{"compound": "rhombohedral CeYSb2", "space_group": "R-3m", "method": "r2SCAN", "volumetric mass density [g/cm3]": 6.13, "energy above the convex hull of competing phases [meV atom⁻¹]": 2, "cohesive energy per atom [eV atom⁻¹]": 4.70}
{"compound": "a-HfO2 covered by crystalline Zr3Ti, interfacial oxygen 2 nm⁻²", "method": "r2SCAN", "remark": "a learned potential made the glass; this method failed its lab check", "metal gate effective work function [eV]": 3.510}
{"compound": "orthorhombic CaMg2VO4", "space_group": "Cmmm", "method": "MS2", "remark": "not the ground state", "magnetic moment per atom [Bohr magnetons per atom]": 0.38}
{"compound": "tetragonal bismuth antimonide", "space_group": "I4mm", "method": "r2SCAN+rVV10", "cell volume per atom [Å3/atom]": 32.6}
{"compound": "luzonite-type InGa3P4", "space_group": "P-43m", "system": "interstitial H, in the growth that favours it most", "method": "r2SCAN with HSE06 band edges", "defect formation energy at mid-gap [eV]": 2.07}
{"compound": "MgHf2Ti", "space_group": "P4/mmm", "method": "r2SCAN", "mean net atomic charge of Mg from Bader analysis [e]": 1.25, "mean net atomic charge of Hf from Bader analysis [e]": -0.94, "mean net atomic charge of Ti from Bader analysis [e]": 0.63}
{"compound": "orthorhombic Sc3IrO7", "space_group": "C222_1", "method": "r2SCAN", "E_hull [meV atom⁻¹]": 62, "cohesive energy per atom [eV atom⁻¹]": 6.38, "volumetric mass density [g/cm3]": 5.89, "ΔH_f (incl. SOC) [eV atom⁻¹]": -2.839}
{"compound": "rhombohedral PtPd3Bi8", "space_group": "R-3", "system": "neutral Pt antisite on the Bi site (next to 1 Bi and 3 Pd), 24-atom cell", "method": "r2SCAN", "average outward displacement of the defect's nearest neighbors [Å]": -0.139, "maximum displacement of a host atom from its unrelaxed position [Å]": 0.450}
{"compound": "Fe6Ga5", "space_group": "C2/m", "system": "neutral Fe vacancy, site 4e at 0.25 0.25 0, Fe-rich", "method": "r2SCAN", "formation energy E_f [eV]": 0.93}
{"compound": "cubic Zn2Ge3O8", "space_group": "P4_332", "method": "r2SCAN", "average vibrational frequency of the zinc atoms [cm^-1]": 194, "average vibrational frequency of the germanium atoms [cm^-1]": 284, "average vibrational frequency of the oxygen atoms [cm^-1]": 509}
{"compound": "Ba0.5Pb0.5SnO3/BaSnO3 heterostructure on SrHfO3(001)", "method": "a dielectric-dependent hybrid + spin-orbit coupling", "remark": "this method failed a lab check: barrier for electrons", "conduction band offset (BaSnO3 relative to Ba0.5Pb0.5SnO3) [eV]": -0.261}
{"compound": "monoclinic C10H8Cl2N2OPb", "space_group": "C2", "method": "HSE06", "theoretical direct band gap [eV]": 3.13, "theoretical fundamental gap including spin–orbit effects [eV]": 3.02, "theoretical lowest direct energy gap with spin–orbit effects [eV]": 3.09}